Computed values

## Be3CoCr3B2 in P-62m
PBEsol results
cell volume V: 76.50 Å³
number of atoms in the cell: 9

## Zn2PbSrO2S2 in P3m1
r2SCAN+rVV10 results
unit-cell volume (Z = 1): 152.0 Å³

## HgCd2S2Se in Cmc2_1
Stillinger-Weber (force field) results
unit cell volume: 620.8 Å³
number of atoms in the cell: 24
volume per atom: 25.87 Å³

## Ga12IrY4 in Im-3m
r2SCAN results
cell volume: 627.3 Å³
number of atoms in the cell: 34

## ThRh2 in P63/mmc
PET-OMat-S (machine-learned potential) results
conventional cell volume (6 atoms): 115.7 Å³

## FePtGe2O6 in Cmmm
PBE+U results
conventional cell volume: 216.6 Å³
number of atoms in the cell: 20

## In6GaSbAs6 in R3m
r2SCAN results
unit cell volume (hexagonal axes, Z = 3): 1199 Å³
volume per atom: 28.56 Å³

## Ga4PN3 in P-43m
r2SCAN results
unit-cell volume (Z = 1): 107.3 Å³

## Fe2CoSi in P4/nmm
r2SCAN results
volume of the conventional unit cell: 87.20 Å³
number of formula units Z: 2

## Hf2Zn2SO5 in P1
MACE-MPA-0 (machine-learned potential) results
cell volume: 131.4 Å³
number of formula units Z: 1

## Ag5Ba in F-43m
PBEsol results
cell volume V (24 atoms): 502.3 Å³

## Ga4In4Se6TeS in Amm2
PET-MAD-S 1.6 (machine-learned potential) results
cell volume V (32 atoms): 847.4 Å³